* Zr2Ru9AlC3 (No. 47): DFT-r2SCAN unit cell volume (Z = 2) 397.2 Å³, volume per atom 13.24 Å³
* GaAl3Sb4 (No. 8): DFT-PBEsol unit cell volume 466.5 Å³, number of atoms in the cell 16
* Sc2Zr4Be6Si3B3 (P-62m): DFT-r2SCAN unit cell volume 476.3 Å³, number of atoms in the cell 36, volume per atom 13.23 Å³
* SnGeC2 (No. 65): SevenNet-l3i5 (machine-learned potential) unit cell volume (16 atoms) 233.2 Å³
* V4NiZn (No. 123): r²SCAN+rVV10 unit cell volume (6 atoms) 75.91 Å³, volume per atom 12.65 Å³
* LiZn4InN4 (No. 5): DFT-HSE06 unit cell volume 241.0 Å³, number of atoms in the cell 20
* Sr2HfO4 (No. 55): r²SCAN+rVV10 unit cell volume 205.6 Å³, number of formula units Z 2
* HfZrTiMoSi8 (P2): SevenNet-0 (machine-learned potential) unit cell volume 180.8 Å³, number of atoms in the cell 12
* V2C (Pbcn): DFT-r2SCAN unit cell volume (12 atoms) 129.5 Å³
* β-TiPt: EAM (force field) unit cell volume (2 atoms) 33.33 Å³, volume per atom 16.67 Å³
* TiCoRuGe (F-43m): DFT-r2SCAN unit cell volume 210.6 Å³, number of formula units Z 4, volume per atom 13.16 Å³
* Zr5Hg3 (No. 140): DFT-r2SCAN unit cell volume 704.6 Å³, number of formula units Z 4
* CrMoFe2As4 (No. 6): DFT-r2SCAN unit cell volume 123.8 Å³, number of atoms in the cell 8
* IrAl3 (P63/mmc): DFT-r2SCAN unit cell volume (8 atoms) 122.1 Å³
* Ba2FeBiO6 (No. 225): MACE-MPA-0 (machine-learned potential) (remark: not the ground state) unit cell volume 591.7 Å³, number of atoms in the cell 40, volume per atom 14.79 Å³
* rock-salt SrTe (No. 225): r²SCAN+rVV10 unit cell volume 296.2 Å³, number of formula units Z 4
* Si3CSn2 (Imm2): DFT-PBEsol unit cell volume 244.6 Å³, number of atoms in the cell 12
* LiBaBi (No. 187): DFT-PBEsol unit cell volume 97.82 Å³, number of formula units Z 1, volume per atom 32.61 Å³
* Na5CuSb2 (No. 166): DFT-r2SCAN unit cell volume (hexagonal axes) 635.8 Å³, number of formula units Z 3, volume per atom 26.49 Å³
* MnNi5Ga6 (No. 71): DFT-r2SCAN (remark: not the ground state; doubtful: it relaxed to a cell whose proportions differ from the given one's by over 8%) unit cell volume (24 atoms) 295.4 Å³, volume per atom 12.31 Å³
* CeGaSbO6 (P312): DFT-r2SCAN unit cell volume 112.6 Å³, number of formula units Z 1
* PtTiMoS6 (No. 156): rev-vdW-DF2 unit cell volume 166.4 Å³, number of formula units Z 1
* GaNbO4 (P2/c): DFT-r2SCAN unit cell volume (12 atoms) 127.7 Å³, volume per atom 10.64 Å³
* Ta2TiMoSi4 (No. 25): optB86b-vdW unit cell volume (Z = 1) 122.9 Å³, volume per atom 15.37 Å³